| Formula | Symmetry | Method | Mean O 1s core-level binding energy from core-hole calculations [eV] | Range of O 1s core-level binding energies across sites [eV] |
|---|---|---|---|---|
| BaAu₂O₂ | I4₁/amd, no. 141 | r²SCAN, with a core hole | 529.32 | 0.00 |